Calculated properties

tetragonal Mg3Ni (space group P4_2/mnm, tetragonal) by DFT-r2SCAN -> density 2.79 g/cm³, energy above competing phases 36 meV/atom, cohesive energy 2.50 eV/atom, states at Fermi level 0.56 per eV per atom
tetragonal Co8O23Sr8 (space group I4/mmm, tetragonal) by DFT-r2SCAN -> density 5.73 g/cm³, energy above competing phases 80 meV/atom, cohesive energy 5.01 eV/atom, states at Fermi level 0.15 per eV per atom
non-crystalline W74N21Al5 by DFT-r2SCAN (remark: a learned potential made the glass) -> density 16.2 g/cm³
Sr2MoO5 (space group P212121) by DFT-r2SCAN -> density 4.82 g/cm³, energy above competing phases -8 meV/atom, cohesive energy 5.77 eV/atom
tetragonal Bi2CsSn2 (space group I4/mmm, tetragonal) by r²SCAN+rVV10 -> density 6.76 g/cm³, cohesive energy 2.75 eV/atom, states at Fermi level 0.40 per eV per atom
triclinic Cl10H6Pb4Si4 (space group P-1, triclinic), pressure: 3 GPa by HSE06+D3 -> density 4.245 g/cm³, mean distance to the nearest neighbour 1.919 Å, shortest distance from Pb to its first shell of neighbours 1.739 Å, longest distance from Pb to its first shell of neighbours 1.752 Å, change in volume -23.76 %
trigonal barium manganese tantalate (space group P-3m1, trigonal) by r²SCAN+U -> density 7.66 g/cm³, energy above competing phases -69 meV/atom [measured: density 7.709 g/cm³ (perovskite, theoretical density from lattice constants)]
tetragonal AlFe2 (space group I4_1/amd, tetragonal) by DFT-r2SCAN (remark: elastically unstable) -> density 6.16 g/cm³
Li3CaLuSiN4 (space group C2/m) by DFT-r2SCAN -> density 4.94 g/cm³, cohesive energy 4.70 eV/atom
orthorhombic Fe2Re2ScTi (space group Imm2, orthorhombic) by DFT-r2SCAN (remark: doubtful) -> density 10.44 g/cm³, mean distance to the nearest neighbour 2.641 Å, lattice constant a 4.966 Å, lattice constant b 5.042 Å, lattice constant c 7.333 Å, mean distance from Fe to its 6 nearest neighbours 2.526 Å
tetragonal Cd2CuGaTe4 (space group I-42m, tetragonal) by r²SCAN+rVV10 -> density 5.90 g/cm³, energy above competing phases 24 meV/atom, cohesive energy 2.87 eV/atom
non-crystalline Te79Si14Sb7 by a learned potential -> density 5.216 g/cm³, number density 27.735 atoms/nm³, mean coordination 2.582
hexagonal ILa2Ni2 (space group P-6m2, hexagonal) by r²SCAN+rVV10 -> density 6.77 g/cm³
non-crystalline SiO2-CaO (molar ratio 87:13) by r²SCAN+rVV10 (remark: a learned potential made the glass) -> density 2.33 g/cm³
tetragonal Bi4Ni4Zr3 (space group I-42m, tetragonal) by DFT-r2SCAN -> density 9.48 g/cm³, energy above competing phases -69 meV/atom, cohesive energy 4.50 eV/atom
triclinic In2MoRuSe6 (space group P1, triclinic), treated as non-magnetic by r²SCAN+rVV10 -> density 6.13 g/cm³, cohesive energy 4.01 eV/atom
non-crystalline Se47As27Te18S8 by r²SCAN+rVV10 (remark: a learned potential made the glass) -> density 4.581 g/cm³, Young's modulus 16.288 GPa, mean coordination 2.305, mean bond length 2.465 Å, formation energy 0.011 eV/atom
FeNi4Ga6 (space group Immm) by DFT-r2SCAN -> density 8.41 g/cm³, energy above competing phases 95 meV/atom, cohesive energy 3.96 eV/atom, states at Fermi level 0.31 per eV per atom
cubic La3OTl (space group Pm-3m, cubic) by r²SCAN+rVV10 -> density 8.19 g/cm³, energy above competing phases -60 meV/atom, cohesive energy 5.15 eV/atom, states at Fermi level 0.57 per eV per atom
monoclinic IN2PuSm (space group P2_1/m, monoclinic) by DFT-r2SCAN -> density 7.82 g/cm³
amorphous Y81Ti19 oxide by r²SCAN+rVV10 (remark: a learned potential made the glass) -> density 4.999 g/cm³, Young's modulus 112.481 GPa, mean coordination of the cations 6.190, mean bond length 2.236 Å, formation energy -3.757 eV/atom
Heusler GeMnPd2 by DFT-r2SCAN -> density 9.547 g/cm³, mean distance to the nearest neighbour 2.679 Å, lattice constant a 6.187 Å, mean distance from the Ge site to its 8 nearest neighbours 2.679 Å [measured: a = 6.174 Å (L21, 298 K)]
monoclinic S6Sc3Y2 (space group C2/m, monoclinic) by r²SCAN+rVV10 -> density 3.73 g/cm³, energy above competing phases 4 meV/atom, cohesive energy 5.91 eV/atom, states at Fermi level 0.42 per eV per atom
DyTaN2 (space group P63/mmc) by DFT-r2SCAN -> density 12.81 g/cm³, energy above competing phases 9 meV/atom, states at Fermi level 0.03 per eV per atom
amorphous In63W20Zn17 oxide by r²SCAN+rVV10 (remark: a learned potential made the glass) -> density 6.875 g/cm³, Young's modulus 97.032 GPa, mean coordination of the cations 5.412, mean bond length 2.084 Å, formation energy -1.900 eV/atom
monoclinic Ag3KTe2 (space group C2/m, monoclinic) by r²SCAN+rVV10 -> density 6.32 g/cm³, energy above competing phases -4 meV/atom, cohesive energy 3.01 eV/atom
amorphous Al40.5La36Si16.5Ta7 oxide by a learned potential -> density 4.671 g/cm³, number density 71.30 atoms/nm³, mean coordination of the cations 5.412
monoclinic AlGa2LiMgTe4 (space group P2_1/c, monoclinic) by r²SCAN+rVV10 -> density 4.38 g/cm³, cohesive energy 3.25 eV/atom
rhombohedral BiTe3Y (space group R3m, rhombohedral) by r²SCAN+D4 -> density 6.48 g/cm³, energy above competing phases 27 meV/atom [measured: BiTe3Y (Bi2Te2S type, R-3m): density 6.78 g/cm³ (directly measured density)]
non-crystalline HfO2–TiO2–La2O3 (54.9 mol% HfO2, 35.2 mol% TiO2, 9.9 mol% La2O3) by r²SCAN+rVV10 (remark: a learned potential made the glass) -> density 7.217 g/cm³, Young's modulus 128.732 GPa, mean coordination of the cations 6.299, mean bond length 2.142 Å, formation energy -3.626 eV/atom
non-crystalline ZnO–GeO2–WO3–In2O3 (45.4 mol% ZnO, 30.9 mol% GeO2, 20.6 mol% WO3, 3.1 mol% In2O3) by r²SCAN+rVV10 (remark: a learned potential made the glass) -> density 5.48 g/cm³
LaCrTaO6 (space group P-31c) by r²SCAN+U -> density 6.52 g/cm³